Computed values

r²SCAN+rVV10 run on GeSb2S7 [P1] finished: unit-cell volume (80 atoms) = 2074 Å³
r²SCAN+D3(BJ) run on Hf2PSe2 [R-3m] finished: unit-cell volume (hexagonal axes, 15 atoms) = 327.0 Å³
SevenNet-l3i5 (machine-learned potential) run on Al2Hg2ScBa [P-3m1] finished: unit-cell volume = 155.6 Å³, number of formula units Z = 1
N12 run on RuNi3Nb8 [C2/m] finished: unit-cell volume (24 atoms) = 372.1 Å³
PBEsol run on ZrW2C3 [P-3m1] finished: unit-cell volume (6 atoms) = 65.65 Å³, volume per atom = 10.94 Å³
r²SCAN+U run on MoNbSr2O6 [I4/m] finished: unit-cell volume = 262.2 Å³, number of atoms in the cell = 20
r²SCAN+U run on Mo3Ni2K8O16 [P-1] finished: unit-cell volume (Z = 2) = 1030 Å³
PBE run on LaAl [Cmcm] finished: unit-cell volume = 424.6 Å³, number of formula units Z = 8, volume per atom = 26.54 Å³
PBEsol run on In2TeSe [P4/mmm] finished: unit-cell volume = 100.1 Å³, number of formula units Z = 1
PBEsol run on RhZrSc4 [C2/m] finished: unit-cell volume = 249.6 Å³, number of atoms in the cell = 12
optB86b-vdW run on LiPb [Fd-3m] finished: unit-cell volume = 405.0 Å³, number of atoms in the cell = 16
PET-OMat-S (machine-learned potential) run on Y2CdP2Br2 [R3m] finished: unit-cell volume (hexagonal axes) = 1260 Å³, number of atoms in the cell = 42
PBEsol run on C4SiGe3 [R3m] finished: unit-cell volume (hexagonal axes) = 295.8 Å³, number of atoms in the cell = 24
rev-vdW-DF2 run on NiPd3Te4 [R3m] finished: unit-cell volume (hexagonal axes, Z = 3) = 530.0 Å³
EAM (force field) run on AgAuCu3 [C2/c] finished: unit-cell volume (20 atoms) = 284.9 Å³, volume per atom = 14.25 Å³
PBE run on rock-salt SrSe [Fm-3m] finished: unit-cell volume (Z = 4) = 250.4 Å³
r²SCAN+rVV10 run on BaLiAs [P-6m2] finished: unit-cell volume = 80.40 Å³, number of atoms in the cell = 3
PBEsol run on AlInSb2 [R3m] finished: unit-cell volume (hexagonal axes) = 382.5 Å³, number of formula units Z = 3
Tersoff (force field) run on Ge2Si3 [R-3m] finished: unit-cell volume (hexagonal axes) = 630.6 Å³, number of formula units Z = 6
PBE run on rock-salt LaS finished: unit-cell volume = 203.0 Å³, number of atoms in the cell = 8
r2SCAN run on Pt2GeSi [P4mm] finished: unit-cell volume = 61.11 Å³, number of atoms in the cell = 4
PBE run on PdCoPr [Cmcm] finished: unit-cell volume (12 atoms) = 247.3 Å³
r2SCAN run on Ag4SeF2 [I4/mmm] finished: unit-cell volume (14 atoms) = 290.1 Å³, volume per atom = 20.72 Å³
RPBE run on In2O3 [P-3m1] finished: unit-cell volume (5 atoms) = 69.82 Å³